V3MoW in Cmcm, No. 63
functional: DFT (PBEsol)
volume of the conventional unit cell (Z = 4): 277.4 Å³

FrKNaSb in P-3m1, No. 164
functional: B1WC
volume of the conventional unit cell (Z = 2): 333.4 Å³

SiSn in Fm-3m
functional: DFT (PBEsol)
volume of the conventional unit cell: 173.8 Å³
number of atoms in the cell: 8
volume per atom: 21.72 Å³

Sc3MgPtP5 in P3m1, No. 156
functional: r²SCAN+rVV10
volume of the conventional unit cell (10 atoms): 180.2 Å³

Rb2Bi2O5 in P1
functional: MACE-MPA-0 (machine-learned potential)
remark: doubtful: the cells may differ in a second way, such as a distortion that only some of them made, so their differences needn't come from the stated change
volume of the conventional unit cell: 199.6 Å³
number of atoms in the cell: 9

MoTcP2 in Pmm2, No. 25
functional: DFT (r2SCAN)
volume of the conventional unit cell: 56.64 Å³
number of atoms in the cell: 4

BaRuP in P4/nmm, No. 129
functional: r²SCAN+rVV10
volume of the conventional unit cell: 161.5 Å³
number of atoms in the cell: 6

SnSiP2 in Cm
functional: rVV10
remark: doubtful: it relaxed to a cell whose proportions differ from the given one's by over 8%
volume of the conventional unit cell: 580.6 Å³
number of formula units Z: 6
volume per atom: 24.19 Å³

Ga2SbBi in R3m, No. 160
functional: MACE-MPA-0 (machine-learned potential)
volume of the conventional unit cell (hexagonal axes, 12 atoms): 374.9 Å³
volume per atom: 31.24 Å³

PbZrO3 in Amm2, No. 38
functional: DFT (PBEsol)
volume of the conventional unit cell (10 atoms): 144.6 Å³

K2HfF6 in C2/c, No. 15
functional: DFT (r2SCAN)
volume of the conventional unit cell (36 atoms): 512.6 Å³

Ca2Fe2P2CN in Imma, No. 74
functional: DFT (r2SCAN)
volume of the conventional unit cell: 448.5 Å³
number of formula units Z: 4